Task: estimate the PET-OMat-S+D3(BJ) (machine-learned potential) result for InGa₃Te₃Se (space group No. 156) (+0.75% (0001) biaxial strain).
Answer: lowest q = 0 optical phonon frequency ν_opt (minus sign if imaginary) 19.39 cm^-1